{"compound": "Sr2Pd3AgAs4 (strontium palladium silver arsenide)", "space_group": "P-4m2", "method": "r2SCAN", "lightness in the CIE L*a*b* color space": 77, "CIELAB a*": 0.00, "b*": 35, "chroma C*": 35}